First-principles data

compound  symmetry  functional  remark  result
BiPtSbO6  P-31c  r²SCAN with spin–orbit coupling  -  Seebeck coefficient S of the undoped material at 900 K -396 uV/K
BiBrCdS2  C2/m  r²SCAN with spin–orbit coupling  -  undoped thermopower at 900 K with ∇T along the direction of best electrical conduction -521 uV/K; thermopower S at 900 K (undoped, direction of second-highest electrical conductivity) 877 uV/K; thermopower S at 900 K (undoped, direction of third-highest electrical conductivity) 374 uV/K
Ge3PtSr  I4mm  r²SCAN with spin–orbit coupling  The undoped crystal's own electrons and holes change the coefficient by 10 μV/K or more up to 10²¹ per cm³ at 300 K, up to 10²¹ at 600 K and up to 10²¹ at 900 K, and the second set's often at heavier doping and lower temperature too. Those values, of which some even have their sign reversed, hang on the overlap, and on giving electrons and holes the same relaxation time. HSE06 gives these bands no gap  Seebeck coefficient S of the undoped material at 300 K -3 uV/K; Seebeck coefficient S of the undoped material at 600 K -7 uV/K; Seebeck coefficient S of the undoped material at 900 K -10 uV/K
Ag3CsS2  C2/m  HSE06 with spin–orbit coupling  -  thermopower S at 900 K (undoped, direction of second-highest electrical conductivity) -736 uV/K; thermopower S at 900 K (undoped, direction of third-highest electrical conductivity) -663 uV/K
Ca3N3V  Cmcm  r²SCAN with spin–orbit coupling  The undoped crystal's own electrons and holes change the coefficient by 10 μV/K or more up to 10¹⁹ per cm³ at 900 K, and the second set's often at heavier doping and lower temperature too. Those values hang on the gap, and on giving electrons and holes the same relaxation time. r2SCAN usually makes a gap too narrow. HSE06 gives these bands a gap of 1.89 eV  undoped a-axis Seebeck coefficient at 600 K -985 uV/K; undoped a-axis Seebeck coefficient at 900 K -708 uV/K; Seebeck tensor component S_bb at 600 K without doping -970 uV/K; Seebeck tensor component S_bb at 900 K without doping -686 uV/K; Seebeck coefficient along c at zero doping and T = 600 K 319 uV/K; Seebeck coefficient along c at zero doping and T = 900 K 212 uV/K
FeSi-type AlPd  -  r²SCAN with spin–orbit coupling  The undoped crystal's own electrons and holes change the coefficient by 10 μV/K or more up to 10²¹ per cm³ at 300 K, up to 10²¹ at 600 K and up to 10²¹ at 900 K, and the second set's often at heavier doping and lower temperature too. Those values hang on the overlap, and on giving electrons and holes the same relaxation time. HSE06 gives these bands no gap  Seebeck coefficient S of the undoped material at 300 K 13 uV/K; Seebeck coefficient S of the undoped material at 600 K 25 uV/K; Seebeck coefficient S of the undoped material at 900 K 32 uV/K
RhSiTe  P21/c  r²SCAN with spin–orbit coupling  The undoped crystal's own electrons and holes change the coefficient by 10 μV/K or more up to 10¹⁸ per cm³ at 600 K and up to 10¹⁹ at 900 K, and the second set's often at heavier doping and lower temperature too. Those values hang on the gap, and on giving electrons and holes the same relaxation time. r2SCAN usually makes a gap too narrow. HSE06 gives these bands a gap of 0.95 eV  Seebeck coefficient S of the undoped material at 600 K 121 uV/K; Seebeck coefficient S of the undoped material at 900 K 93 uV/K
Cl12CoSc7  R-3  HSE06 with spin–orbit coupling  The electrons are so heavy that they may hop rather than move in bands, which the calculation assumes  undoped a-axis Seebeck coefficient at 600 K 523 uV/K; undoped a-axis Seebeck coefficient at 900 K 379 uV/K; Seebeck coefficient along c at zero doping and T = 600 K 276 uV/K; Seebeck coefficient along c at zero doping and T = 900 K 188 uV/K
Bi3InS6  Cmc21  HSE06 with spin–orbit coupling  -  Seebeck coefficient S of the undoped material at 900 K -148 uV/K
RuMo2Se4  P-1  HSE06 with spin–orbit coupling  -  Seebeck coefficient S of the undoped material at 600 K 133 uV/K; Seebeck coefficient S of the undoped material at 900 K 119 uV/K
wurtzite InP  P63mc  r²SCAN with spin–orbit coupling  -  Seebeck coefficient S of the undoped material at 600 K -752 uV/K; Seebeck coefficient S of the undoped material at 900 K -484 uV/K
Bi2CaTe4  R-3m  HSE06 with spin–orbit coupling  -  undoped a-axis Seebeck coefficient at 300 K -150 uV/K; undoped a-axis Seebeck coefficient at 600 K -101 uV/K; undoped a-axis Seebeck coefficient at 900 K -76 uV/K; Seebeck coefficient along c at zero doping and T = 300 K -218 uV/K; Seebeck coefficient along c at zero doping and T = 600 K -82 uV/K
BiScSe3  R3m  HSE06 with spin–orbit coupling  -  undoped a-axis Seebeck coefficient at 300 K -230 uV/K; undoped a-axis Seebeck coefficient at 900 K -63 uV/K; Seebeck coefficient along c at zero doping and T = 300 K 509 uV/K; Seebeck coefficient along c at zero doping and T = 600 K 391 uV/K; Seebeck coefficient along c at zero doping and T = 900 K 355 uV/K
CuSbSe3Sn  P21/m  r²SCAN with spin–orbit coupling  The undoped crystal's own electrons and holes change the coefficient by 10 μV/K or more up to 10¹⁹ per cm³ at 600 K and up to 10²⁰ at 900 K, and the second set's often at heavier doping and lower temperature too. Those values, of which some even have their sign reversed, hang on the gap, and on giving electrons and holes the same relaxation time. r2SCAN usually makes a gap too narrow. HSE06 gives these bands a gap of 0.66 eV  undoped thermopower at 300 K with ∇T along the direction of best electrical conduction 431 uV/K; undoped thermopower at 600 K with ∇T along the direction of best electrical conduction 215 uV/K; undoped thermopower at 900 K with ∇T along the direction of best electrical conduction 119 uV/K; thermopower S at 300 K (undoped, direction of second-highest electrical conductivity) -462 uV/K; thermopower S at 600 K (undoped, direction of second-highest electrical conductivity) -270 uV/K; thermopower S at 900 K (undoped, direction of second-highest electrical conductivity) -206 uV/K
pseudocubic P4Si3  P-43m  r²SCAN with spin–orbit coupling  The undoped crystal's own electrons and holes change the coefficient by 10 μV/K or more up to 10¹⁸ per cm³ at 600 K and up to 10¹⁹ at 900 K, and the second set's often at heavier doping and lower temperature too. Those values hang on the gap, and on giving electrons and holes the same relaxation time. r2SCAN usually makes a gap too narrow. HSE06 gives these bands a gap of 1.02 eV  Seebeck coefficient S of the undoped material at 600 K 41 uV/K; Seebeck coefficient S of the undoped material at 900 K 36 uV/K
Ag3P7Si  P21/m  HSE06 with spin–orbit coupling  -  undoped thermopower at 600 K with ∇T along the direction of best electrical conduction 78 uV/K; undoped thermopower at 900 K with ∇T along the direction of best electrical conduction 76 uV/K; thermopower S at 600 K (undoped, direction of second-highest electrical conductivity) -478 uV/K; thermopower S at 900 K (undoped, direction of second-highest electrical conductivity) -336 uV/K; thermopower S at 600 K (undoped, direction of third-highest electrical conductivity) -126 uV/K; thermopower S at 900 K (undoped, direction of third-highest electrical conductivity) -89 uV/K
Pd3Bi2Se2  C2/m  r²SCAN with spin–orbit coupling  The undoped crystal's own electrons and holes change the coefficient by 10 μV/K or more up to 10²¹ per cm³ at 300 K, up to 10²¹ at 600 K and up to 10²¹ at 900 K, and the second set's often at heavier doping and lower temperature too. Those values, of which some even have their sign reversed, hang on the overlap, and on giving electrons and holes the same relaxation time. r2SCAN can close a real gap. HSE06 gives these bands no gap  Seebeck coefficient S of the undoped material at 300 K -6 uV/K; Seebeck coefficient S of the undoped material at 600 K -11 uV/K; Seebeck coefficient S of the undoped material at 900 K -13 uV/K
As4HfNi3PdTi2  Pm  r²SCAN with spin–orbit coupling  The undoped crystal's own electrons and holes change the coefficient by 10 μV/K or more up to 10²⁰ per cm³ at 300 K, up to 10²¹ at 600 K and up to 10²¹ at 900 K, and the second set's often at heavier doping and lower temperature too. Those values, of which some even have their sign reversed, hang on the overlap, and on giving electrons and holes the same relaxation time. r2SCAN can close a real gap. HSE06 gives these bands no gap  thermopower S at 300 K (undoped, direction of third-highest electrical conductivity) -26 uV/K; thermopower S at 600 K (undoped, direction of third-highest electrical conductivity) -62 uV/K; thermopower S at 900 K (undoped, direction of third-highest electrical conductivity) -87 uV/K
Cu3RbS2  C2/m  r²SCAN with spin–orbit coupling  The undoped crystal's own electrons and holes change the coefficient by 10 μV/K or more up to 10¹⁹ per cm³ at 900 K, and the second set's often at heavier doping and lower temperature too. Those values hang on the gap, and on giving electrons and holes the same relaxation time. r2SCAN usually makes a gap too narrow. HSE06 gives these bands a gap of 1.54 eV  Seebeck coefficient S of the undoped material at 600 K -307 uV/K; Seebeck coefficient S of the undoped material at 900 K -215 uV/K
AsCa4NSe  I4mm  r²SCAN with spin–orbit coupling  -  undoped a-axis Seebeck coefficient at 600 K -360 uV/K; undoped a-axis Seebeck coefficient at 900 K -252 uV/K; Seebeck coefficient along c at zero doping and T = 600 K 9 uV/K; Seebeck coefficient along c at zero doping and T = 900 K -17 uV/K
BaFPt  R-3m  r²SCAN with spin–orbit coupling  The undoped crystal's own electrons and holes change the coefficient by 10 μV/K or more up to 10¹⁹ per cm³ at 600 K and up to 10²⁰ at 900 K, and the second set's often at heavier doping and lower temperature too. Those values, of which some even have their sign reversed, hang on the gap, and on giving electrons and holes the same relaxation time. r2SCAN usually makes a gap too narrow. HSE06 gives these bands a gap of 0.75 eV  undoped a-axis Seebeck coefficient at 300 K -541 uV/K; undoped a-axis Seebeck coefficient at 600 K -257 uV/K; undoped a-axis Seebeck coefficient at 900 K -183 uV/K; Seebeck coefficient along c at zero doping and T = 300 K -820 uV/K; Seebeck coefficient along c at zero doping and T = 600 K -423 uV/K; Seebeck coefficient along c at zero doping and T = 900 K -295 uV/K
magnesium nickel hydride (Mg2NiH4)  C2/c  r²SCAN with spin–orbit coupling  -  Seebeck coefficient S of the undoped material at 900 K -422 uV/K
BCu2InSe4  I-4  r²SCAN with spin–orbit coupling  The undoped crystal's own electrons and holes change the coefficient by 10 μV/K or more up to 10¹⁸ per cm³ at 900 K, and the second set's often at heavier doping and lower temperature too. Those values hang on the gap, and on giving electrons and holes the same relaxation time. r2SCAN usually makes a gap too narrow. HSE06 gives these bands a gap of 1.63 eV  undoped a-axis Seebeck coefficient at 600 K -594 uV/K; undoped a-axis Seebeck coefficient at 900 K -395 uV/K; Seebeck coefficient along c at zero doping and T = 600 K -523 uV/K; Seebeck coefficient along c at zero doping and T = 900 K -348 uV/K
Ag2As3  C2/m  r²SCAN with spin–orbit coupling  The undoped crystal's own electrons and holes change the coefficient by 10 μV/K or more up to 10¹⁹ per cm³ at 600 K and up to 10²⁰ at 900 K, and the second set's often at heavier doping and lower temperature too. Those values, of which some even have their sign reversed, hang on the gap, and on giving electrons and holes the same relaxation time. r2SCAN usually makes a gap too narrow. HSE06 gives these bands a gap of 0.75 eV  undoped thermopower at 300 K with ∇T along the direction of best electrical conduction -254 uV/K; undoped thermopower at 600 K with ∇T along the direction of best electrical conduction -165 uV/K; undoped thermopower at 900 K with ∇T along the direction of best electrical conduction -144 uV/K; thermopower S at 300 K (undoped, direction of second-highest electrical conductivity) -579 uV/K; thermopower S at 600 K (undoped, direction of second-highest electrical conductivity) -305 uV/K; thermopower S at 900 K (undoped, direction of second-highest electrical conductivity) -203 uV/K